Computed values

Q: What does r2SCAN give for orthorhombic La2Al2GeS8 (space group Cmc2_1, orthorhombic)?
A: The stiffness coefficient c44 is 18.6 GPa, the stiffness coefficient c55 is 23.4 GPa and the stiffness coefficient c66 is 34.5 GPa.

Task: estimate the r2SCAN result for monoclinic Co5Pd (space group C2/m, monoclinic).
Answer: stiffness coefficient c44 144 GPa, stiffness coefficient c55 84.8 GPa, stiffness coefficient c66 132 GPa, stiffness coefficient c15 32.8 GPa, stiffness coefficient c25 -5.6 GPa and stiffness coefficient c35 -31.7 GPa

Q: What does r2SCAN give for orthorhombic Ti7As2S2 (space group Imm2, orthorhombic)?
A: The stiffness coefficient c55 is 99.4 GPa and the stiffness coefficient c66 is 116 GPa.

Task: estimate the r2SCAN result for BaRh2Ga2 (space group Fddd).
Answer: stiffness coefficient c11 80.4 GPa, stiffness coefficient c12 60.5 GPa, stiffness coefficient c13 64.8 GPa, stiffness coefficient c22 152 GPa, stiffness coefficient c23 77.5 GPa and stiffness coefficient c33 143 GPa